- B-type AlP3O9(100), outermost layer 2 O, subsurface Al: r2SCAN surface energy σ 0.7 J/m^2
- double perovskite Sr2NiReO6: PBEsol magnetic moment per atom 0.1 μ_B/atom
- Sc2SiSe [#63]: phonons alone in r2SCAN, at 300 K electron mean free path λ at 300 K (r2SCAN, with any SOC correction) 6.9 nm, phonon-limited electrical resistivity at 300 K 33.39 μΩ cm
- CaNi4Ge2 [P42/mnm]: r2SCAN mean atomic volume 14 A^3/atom
- NaTl2GaI4 [#10]: r2SCAN with spin–orbit coupling valence-band spin splitting 0.00 meV, α (VB spin splitting) 0.00 eV Å, energy separation of the spin-split conduction bands 0.00 meV, spin-splitting strength α in the conduction band 0.00 eV Å
- K2YPuO4 [P2/m]: HSE06 calculated smallest direct gap 2.66 eV
- C11H6ClMnO4S [P-1]: r2SCAN+rVV10 abs(C_Q) for S 25.8 MHz, maximum sulfur nuclear quadrupole resonance (NQR) frequency 14.4 MHz, Cl-site V_zz 35.0 ×10²¹ V/m², η_Q(Cl) 0.15, abs(C_Q) for Cl 69.2 MHz, maximum chlorine nuclear quadrupole resonance (NQR) frequency 34.7 MHz
- Zr4Cu3Zn [P4/mmm]: r2SCAN mean atomic volume 18 A^3/atom
- AgCu2PS4 [Pmn21], Mg on Cu's site: r2SCAN with HSE06 band edges (remark: further charges may be stable) zero-phonon line (ZPL) for hole capture at q = -1 1.95 eV, Franck–Condon shift for hole capture at charge -1 0.54 eV, mean energy of the phonons coupled to hole capture by a centre of charge -1 28 meV, lower bound to the Huang-Rhys S factor for hole capture at a centre in charge state -1 18.9, classical NMP hole-capture barrier (initial charge state -1) 0.93 eV, luminescence peak if a centre of charge -1 captures a hole radiatively 1.41 eV
- AlAsO4 [P3121], (10-11) surface, ending in half a plane of Al over AlO, from the bulk band edges: HSE06 surface ionization energy 10.3 eV
- Au4AgIn [#65]: PBEsol mean atomic volume 18 A^3/atom
- TeSeO4 [#46]: r2SCAN magnetic moment per atom 0.0 μ_B/atom